First-principles data

compound  space group  system  method  remark  result
KBeAs  Pnma  -  r²SCAN  -  compression modulus 27 GPa
Ag2CuPTe4  I-4  -  HSE06 with spin–orbit coupling  -  undoped conductivity σ divided by scattering time τ at 300 K 0.0011 ×10¹⁸ per Ω m s; undoped conductivity σ divided by scattering time τ at 600 K 0.11 ×10¹⁸ per Ω m s; undoped conductivity σ divided by scattering time τ at 900 K 0.66 ×10¹⁸ per Ω m s
Co2PtSe6  C2/m  -  r²SCAN+rVV10  -  electric field gradient V_zz at Co 1.84 ×10²¹ V/m²; cobalt electric field gradient (EFG) asymmetry parameter 0.38; Co NQCC (absolute value) 18.6 MHz; max. NQR freq. (Co) 3.94 MHz
Au2O(SeO3)2  Pba2  free holes  r²SCAN with spin–orbit coupling  The undoped crystal's own electrons and holes change the coefficient by 10 μV/K or more up to 10¹⁸ per cm³ at 900 K, and the second set's often at heavier doping and lower temperature too. Those values hang on the gap, and on giving electrons and holes the same relaxation time. r2SCAN usually makes a gap too narrow. HSE06 gives these bands a gap of 3.03 eV; The holes are so heavy that they may hop rather than move in bands, which the calculation assumes  Seebeck coefficient (1e+18 cm⁻³ doping, 300 K) 804 μV K⁻¹; Seebeck coefficient (1e+19 cm⁻³ doping, 300 K) 605 μV K⁻¹; Seebeck coefficient (1e+20 cm⁻³ doping, 300 K) 406 μV K⁻¹; Seebeck coefficient (1e+21 cm⁻³ doping, 300 K) 206 μV K⁻¹